DFT results

According to DFT (r2SCAN), SrIrIn2Ga2 in Pmma has a cell volume (12 atoms) of 260.2 Å³.
At the PET-MAD-S 1.6 (machine-learned potential) level, hexagonal Ti<sub>2</sub>Se (titanium selenide) in P6<sub>3</sub>/mmc, hexagonal shows a cell volume of 104.6 Å³, a number of atoms in the cell of 6 and a volume per atom of 17.43 Å³.
According to PET-MAD-S 1.6+D3(BJ) (machine-learned potential), Ca3SbBrCl2 in P4/mmm has a unit cell volume of 211.3 Å³, a number of formula units Z of 1 and a volume per atom of 30.19 Å³.
According to DFT (PBEsol), Ni3AgCuAl3 in Pmm2 has a unit cell volume (8 atoms) of 101.5 Å³.
According to DFT (PBE), cubic Nb<sub>2</sub>Ni<sub>21</sub>B<sub>6</sub> (niobium nickel boride) in Fm-3m, cubic has a cell volume V of 1163 Å³, a number of atoms in the cell of 116 and a volume per atom of 10.03 Å³.
According to DFT (r2SCAN), tetragonal Y-Ni-Pt-Pb compound YNi<sub>6</sub>Pt<sub>24</sub>Pb in P4/mmm, tetragonal has a volume of the unit cell of 484.5 Å³, a number of atoms in the cell of 32 and a volume per atom of 15.14 Å³.
According to DFT (r2SCAN), tetragonal LaC2 in I4/mmm has a cell volume of 102.6 Å³, a number of atoms in the cell of 6 and a volume per atom of 17.10 Å³.
According to PBE+D3(BJ), trigonal Mo<sub>4</sub>SSe<sub>5</sub>Te<sub>2</sub> in P3m1, trigonal has a unit-cell volume of 244.0 Å³ and a number of formula units Z of 1.
At the DFT (PBEsol) level, orthorhombic YNi<sub>2</sub>B<sub>2</sub>C in Fmmm, orthorhombic shows a unit-cell volume of 253.3 Å³ and a number of atoms in the cell of 24.
At the r²SCAN+U level, monoclinic MgCoF<sub>5</sub> (magnesium cobalt fluoride) in C2/c, monoclinic shows a unit cell volume of 334.9 Å³ and a number of atoms in the cell of 28.
According to B3LYP, antifluorite K<sub>2</sub>Se has a unit cell volume of 471.4 Å³ and a number of atoms in the cell of 12.
According to DFT (PBEsol), orthorhombic NaAsF<sub>4</sub> in Cmmm, orthorhombic has a unit cell volume of 172.3 Å³ and a number of atoms in the cell of 12.
At the DFT (PBEsol) level, rutile-type SiO<sub>2</sub> shows a volume of the conventional unit cell (6 atoms) of 47.73 Å³ and a volume per atom of 7.956 Å³.
At the HSE06+D3(BJ) level, K2ThI5Br in Cm shows a cell volume V (Z = 2) of 788.5 Å³.
According to r²SCAN+D3(BJ), orthorhombic VW<sub>3</sub>S<sub>4</sub>Se<sub>4</sub> in Imm2, orthorhombic has a volume of the unit cell (24 atoms) of 457.6 Å³ and a volume per atom of 19.07 Å³.
At the DFT (r2SCAN) level, rhombohedral Ba<sub>2</sub>BiSbO<sub>6</sub> in R-3, rhombohedral shows a conventional cell volume (hexagonal axes, 30 atoms) of 471.9 Å³.
At the optB86b-vdW level, Cu shows a unit cell volume of 46.69 Å³, a number of atoms in the cell of 4 and a volume per atom of 11.67 Å³.
According to r²SCAN+rVV10, cubic Rb<sub>2</sub>PaHfTe<sub>6</sub> (rubidium protactinium hafnium telluride) in Fm-3m, cubic has a unit cell volume (40 atoms) of 1524 Å³.
According to vdW-DF-cx, Er3Al5O12 in Ia-3d has a unit-cell volume (160 atoms) of 1709 Å³.
At the DFT-LDA level, trigonal Ga<sub>3</sub>AlN<sub>3</sub>Sb in P3m1, trigonal shows a conventional cell volume of 116.3 Å³ and a number of atoms in the cell of 8.
According to PET-OMat-S (machine-learned potential), PtRh2Al4 in Cmmm has a unit-cell volume (Z = 2) of 213.1 Å³.
According to r²SCAN+rVV10, monoclinic HgWO<sub>4</sub> (mercury tungsten oxide) in C2/c, monoclinic has a unit-cell volume of 319.9 Å³ and a number of atoms in the cell of 24.
At the r²SCAN+rVV10 level, monoclinic C<sub>13</sub>H<sub>13</sub>N<sub>3</sub>OS in P2<sub>1</sub>, monoclinic shows a volume of the conventional unit cell of 572.9 Å³ and a number of atoms in the cell of 62.
According to DFT (PBEsol), tetragonal Ir-Rh-Zn compound IrRh<sub>2</sub>Zn in I4/mmm, tetragonal has a unit cell volume of 108.6 Å³, a number of atoms in the cell of 8 and a volume per atom of 13.58 Å³.